Calculations on a B33 ZrAl(010) slab (slab: large) with learned potential, on a structure that it relaxed and DFT didn't yield a ML-potential ΔE_ads(CO) on the ML-relaxed, not DFT-relaxed, structure of -2.98 eV.